DFT results

Task: estimate the r2SCAN+rVV10 with HSE06 band edges result for cubic PbTiO$_{3}$(100) on top of Bi$_{2}$TeO$_{6}$(010).
Answer: valence band offset ΔE$_{v}$ (positive if lower in Bi$_{2}$TeO$_{6}$) 1.02 eV and conduction band offset ΔE$_{c}$ (positive if lower in Bi$_{2}$TeO$_{6}$) 0.76 eV

Task: estimate the r²SCAN result for trigonal RhCoAs$_{2}$ (P$\bar{3}$m1).
Answer: B$_{0}$ 176 GPa

Task: estimate the r²SCAN result for Ba2Ag3Sn5 (P-4m2).
Answer: EFG tensor eigenvalue V$_{zz}$ for Ba 3.46 ×10²¹ V/m², EFG asymmetry (Ba) 0.22, magnitude of C$_{Q}$(Ba) 19.8 MHz and highest zero-field quadrupole resonance frequency of the Ba nuclei 9.96 MHz

Q: What does HSE give for rhombohedral Ti$_{3}$MgLa$_{2}$Ba$_{2}$O$_{12}$ (R$\bar{3}$m)?
A: The theoretical minimum vertical gap between the valence and conduction bands is 3.93 eV and the theoretical band gap with SOC is 3.92 eV.

Task: estimate the r²SCAN result for monoclinic CuBaSi$_{2}$P$_{3}$ (P2$_{1}$/m) (temperature: 600 K).
Answer: lattice thermal conductivity along the a axis within a single 100 nm grain 0.81 W/mK, grain-interior phonon thermal conductivity parallel to b at 100 nm grain size 0.99 W/mK and lattice thermal conductivity along the c axis within a single 100 nm grain 0.53 W/mK

Q: What does r2SCAN+D3(BJ) give for C7BrF4N (Pna21) (at 2 GPa)?
A: The effective mass of electrons is 2.92 m_e.

Task: estimate the r2SCAN+U result for orthorhombic AlMnYO$_{5}$ (Pbam) (temperature: 300 K).
Answer: median free path of the heat carriers 96 nm, median speed of heat-carrying phonons 4.3 km s⁻¹ and median phonon scattering time for heat-carrying modes 15 ps

Task: estimate the r²SCAN result for Zr4GeN2 (Cmcm).
Answer: calculated density 7.09 g/cc, decomposition energy (negative if stable) 71 meV atom⁻¹, atomisation energy per atom 6.59 eV/atom and DOS(E$_{F}$) 0.40 per eV per atom

Task: estimate the r2SCAN + SOC result for rhombohedral Mg$_{2}$BaLi$_{2}$Si$_{2}$ (R$\bar{3}$m) (remark: The undoped crystal's own electrons and holes change the coefficient by 10 μV/K or more up to 10²⁰ per cm³ at 300 K, up to 10²⁰ at 600 K and up to 10²⁰ at 900 K, and the second set's often at heavier doping and lower temperature too. Those values, of which some even have their sign reversed, hang on the overlap, and on giving electrons and holes the same relaxation time. r2SCAN can close a real gap. HSE06 gives these bands no gap).
Answer: undoped electrical conductivity over relaxation time along the a axis at room temperature 9.8 ×10¹⁸ per Ω m s, undoped electrical conductivity over relaxation time along the a axis at 600 K 15 ×10¹⁸ per Ω m s, undoped electrical conductivity over relaxation time along the a axis at 900 K 21 ×10¹⁸ per Ω m s, c-axis electrical conductivity per relaxation time σ/τ of the undoped material at room temperature 9.4 ×10¹⁸ per Ω m s, c-axis electrical conductivity per relaxation time σ/τ of the undoped material at 600 K 14 ×10¹⁸ per Ω m s and c-axis electrical conductivity per relaxation time σ/τ of the undoped material at 900 K 18 ×10¹⁸ per Ω m s

Task: estimate the r²SCAN result for monoclinic Au$_{2}$NaFr$_{2}$ (C2/c).
Answer: average volume of francium atoms by Bader partitioning 46.8 Å3, average volume of sodium atoms by Bader partitioning 13.2 Å3 and average volume of gold atoms by Bader partitioning 45.4 Å3

Task: estimate the r²SCAN result for tetragonal lithium indium oxide (I4$_{1}$/amd).
Answer: energy above the convex hull 0.0 meV atom⁻¹, atomisation energy per atom 4.36 eV/atom and calculated density 5.86 g/cc

Q: What does r2SCAN with HSE06 band edges give for a substitutional tellurium impurity at the antimony site ($\mathrm{Te_{Sb}}$) in hexagonal Ca$_{3}$SbBO$_{3}$ (P6$_{3}$/mmc)?
A: The (+/0) defect level above the top of the valence band is 2.62 eV.

Q: What does r²SCAN give for triclinic Cu$_{9}$O$_{20}$P$_{4}$H$_{2}$ (P$\bar{1}$)?
A: The 44 component of the elastic stiffness tensor in Voigt notation is 41.7 GPa, the 55 component of the elastic stiffness tensor in Voigt notation is 58.4 GPa, the 66 component of the elastic stiffness tensor in Voigt notation is 50.4 GPa, the 14 component of the elastic stiffness tensor in Voigt notation is -13.5 GPa, the 15 component of the elastic stiffness tensor in Voigt notation is 2.4 GPa and the 16 component of the elastic stiffness tensor in Voigt notation is -8.2 GPa.

Task: estimate the r2SCAN+U result for monoclinic CrCs$_{2}$H$_{4}$F$_{10}$ (P2$_{1}$/c).
Answer: slope of E$_{g}$ versus pressure -9.3 meV/GPa, theoretical bandgap volume deformation potential α$_{V}$ 0.16 eV, theoretical direct band gap deformation potential ∂E$_{g}$,dir/∂ln V 0.13 eV, log-log slope of magnetic moment versus volume 0.01 and bulk modulus (K) 16.7 GPa

Q: What does r2SCAN+D3(BJ) give for trigonal SnTaSSe$_{3}$ (P3m1)?
A: The formation enthalpy is -0.69 eV/atom.

Q: What does r2SCAN+rVV10 give for monoclinic CdHg$_{2}$S$_{3}$ (Cc)?
A: The energy above the convex hull is 32 meV atom⁻¹, the atomisation energy per atom is 2.40 eV/atom, the calculated density is 6.64 g/cc and the formation energy with SOC is -0.398 eV/atom.